Crystal; Symmetry; Case; Theory; Surface ionisation energy [eV]
Ba1 Be1 Se2; C2/c; (010) facet; r²SCAN+rVV10; 4.15